DFT results

r2SCAN meta-GGA gives Co1 P3 W2 [C2/m, no. 12] (remark: metallic, and in good metals electrons carry most of the heat) a bulk-to-shear modulus ratio of 1.85, a longitudinal sound velocity of 5.80 km s⁻¹, a transverse wave speed cT of 3.25 km s⁻¹, a Debye-averaged speed of sound of 3.62 km s⁻¹, a Debye temperature θD of 448 K and a minimum lattice contribution to the thermal conductivity of 1.2 W/(m·K). HSE06 hybrid DFT gives GdErB3C2 [Pmmm] (2 + 2 superlattice) a D(E) averaged from about 0.4 eV below to about 0.4 eV above EF of 0.220 states/eV per atom, a spin polarization near EF of 6.94 % and a maximum local spin moment of 6.979 μB. r2SCAN meta-GGA gives Ga1 Si3 V12 [Pmmm, no. 47] a K0 of 199 GPa. r2SCAN+rVV10 predicts that Hg1 I2 O2 Pb2 [C2/m, no. 12] (remark: without LO-TO splitting) has a highest-frequency Γ mode without LO–TO splitting of 504 cm⁻¹. r2SCAN+rVV10 gives Sr4BiSbO [Cmcm] a Bi 6s orbital occupancy per atom of 1.8, an occupied Bi 6s band center relative to the valence band maximum of -9.72 eV, a Bi 6p orbital occupancy per atom of 5.0, an occupied Bi 6p band center relative to the valence band maximum of -1.14 eV, a Sb 5s orbital occupancy per atom of 1.8 and an occupied Sb 5s band center relative to the valence band maximum of -8.15 eV. r2SCAN with HSE06 band edges predicts that a Mg-for-Al substitution (Mg_Al) in Al1 N1 O1 Zn1 [Pmc21, no. 26] (remark: further charges may be stable) has a zero-phonon transition energy for electron capture by the q = 0 defect of 2.45 eV, a Franck–Condon shift for electron capture at charge 0 of 0.59 eV, a mean phonon energy of the q → q − 1 electron-capture transition with q = 0 of 67 meV, a lower limit of the Huang-Rhys parameter for electron capture at q = 0 of 8.7, a classical barrier height Eb for radiationless electron capture at defect charge 0 of 1.46 eV and a photoluminescence peak energy for radiative recombination of a conduction-band electron with the defect in charge state 0 of 1.86 eV. strained cells' stresses (r2SCAN) predicts that Ag2 O3 Pd1 [Cm, no. 8] (temperature: 900, bands: hse06, carriers: electrons, doping: 19) has a longitudinal elastic constant supplied to AMSET of 155 GPa. r2SCAN meta-GGA predicts that Ca4 Nb2 O9 [P21/c, no. 14] has a maximum phonon wavenumber of 801 cm⁻¹, a zone-center wavenumber νLO of the highest longitudinal mode of 801 cm⁻¹, an average phonon frequency of 336 cm⁻¹, a Debye temperature from the first moment of the phonon density of states of 645 K, a largest gap in the phonon spectrum of 54 cm⁻¹ and a zero-point energy of 62.5 meV per atom. r2SCAN meta-GGA predicts that a dilute Al solute in TiW7 [Im-3m] (remark: it replaces W; with a chemical potential of -0.02 eV for the replaced atom) has an E_sol relative to the pure solute element of 0.27 eV. Meep, on r2SCAN+U with the gap of HSE06 gives Bi2 Na1 O6 Sb1 [Pa-3, no. 205] (gap: HSE06, wavelength: 193, period: 100, width: 30, height: 150) a wire grid polarizer contrast ratio at 193 nm of 32.6 dB and a transmittance of the wire-grid polariser at a wavelength of 193 nm of 22 %. GGA-PBEsol predicts that LaAu4Ga3 [P4/mmm] has a minimum optical phonon frequency ω_min at the Γ point (imaginary modes negative) of 12.51 cm⁻¹. r2SCAN meta-GGA gives Rb3PtH5 [P4/mbm] an average on-site harmonic force constant for rubidium of 28 N/m, an average on-site harmonic force constant for platinum of 332 N/m and an average on-site harmonic force constant for hydrogen of 76 N/m. r2SCAN meta-GGA gives Ir3 Ni13 [Amm2, no. 38] a stiffness coefficient c11 of 325 GPa, a stiffness coefficient c12 of 184 GPa, a stiffness coefficient c13 of 184 GPa, a stiffness coefficient c22 of 323 GPa, a stiffness coefficient c23 of 198 GPa and a stiffness coefficient c33 of 329 GPa. r2SCAN meta-GGA gives alpha-NbO2 (T = 600 K) a 3rd-order/2nd-order force ratio in percent for thermal displacements with classical statistics of 23, a percentage contribution of four-phonon processes to the scattering of heat-carrying phonons of 8 and a coherences' conductivity κC as a percentage of total lattice thermal conductivity of 35. r2SCAN and r2SCAN+rVV10 gives Ga2 Te5 [C2/m, no. 12] a total (electronic + ionic) dielectric constant of 30.4. DD-r2SCANH predicts that Ag3 As2 Cs3 [R-3m, no. 166] has a calculated smallest valence-to-conduction band gap at the same k-point of 2.416 eV. r2SCAN meta-GGA predicts that Ba4 O6 Pt1 [R-3c, no. 167] (T = 300 K) has a lattice contribution to the thermal conductivity parallel to a of 2.6 W/(m·K), a κ_lat (b axis) of 2.6 W/(m·K) and a lattice thermal conductivity along [001] of 3.1 W/(m·K). HSE06 hybrid DFT gives Cl9 Mg2 Sn1 Tl3 [P-3m1, no. 164] a calculated smallest valence-to-conduction band separation at the same k-point of 3.95 eV, a calculated band gap with SOC of 3.57 eV and a calculated Eg^dir (with SOC) of 3.63 eV. r2SCAN meta-GGA gives Pt4 Sb3 Sn1 [Pmm2, no. 25] a DOS at EF of 0.38 per eV per atom. r2SCAN meta-GGA gives RbSr2NpO6 [P21/c] a minimum neptunium–oxygen bond distance d_min of 1.98 Å, a minimum strontium–oxygen bond distance d_min of 2.48 Å and a minimum rubidium–oxygen bond distance d_min of 2.62 Å. r2SCAN meta-GGA predicts that Sc6Mn2Zn [Immm] has a spontaneous magnetization of 0.26 T and a P(EF) of -9 %. Experiment gives unstrained PbS (NaCl type, Fm-3m) a band gap of 0.42 eV. rev-vdW-DF2 gives B1 PbS ([110]–[001] shear strain: +3%) a calculated band gap of 0.34 eV. r2SCAN+U gives F1 Mn1 O3 Ta1 [P-1, no. 2] (remark: without LO-TO splitting) a highest-frequency Γ mode without LO–TO splitting of 931 cm⁻¹. PBEsol+D3(BJ) predicts that Al3 Cu1 Ga2 O8 [Imm2, no. 44] has a mixing energy relative to CuGa5O8 and CuAl5O8 in the F-43m structure of 27.12 meV per atom. r2SCAN meta-GGA predicts that Cd4 Ge3 Si1 Sr4 [I4mm, no. 107] has a D(E) averaged from about 0.4 eV below to about 0.4 eV above EF of 0.202 states/eV per atom. HSE06 hybrid DFT gives Na2Ni2NpS4 [C2/m] a calculated smallest valence-to-conduction band separation at the same k-point of 1.91 eV. r2SCAN meta-GGA gives Ru3Ir [R-3m] a net magnetization of 0.00 μ_B/atom. r2SCAN+rVV10 gives C2H7N4O5PZn [P21/c, no. 14] a formation energy from the elements of -0.99 eV atom⁻¹. r2SCAN meta-GGA predicts that B1 Ga2 Ru2 Y1 [P4/mmm, no. 123] has a mean Bader effective charge QB of Y of 1.78 e, a mean Bader effective charge QB of Ru of -0.56 e, a mean Bader effective charge QB of Ga of -0.11 e and a mean Bader effective charge QB of B of -0.42 e. r2SCAN meta-GGA gives Mg2 N4 Re1 Sr1 [Pmn21, no. 31] an electron effective mass m* of 2.70 m_e. r2SCAN+rVV10 gives Li1 Mg1 Sb1 [P63mc, no. 186] a lowest energy change on exchanging the positions of two dissimilar atoms of 0.47 eV. r2SCAN meta-GGA gives Hf10 Sn7 [P-31m, no. 162] a Drude plasma energy ħΩ_p of 2.35 eV, a Fermi-surface rms average of vF of 3.00 ×10⁵ m/s, a product of resistivity and mean free path of 28.7 ×10⁻¹⁶ Ω m², an ωp,min of 1.80 eV, a largest principal plasma frequency of 3.18 eV and a product of resistivity and electron mean free path along the most favourable axis of 17.0 ×10⁻¹⁶ Ω m².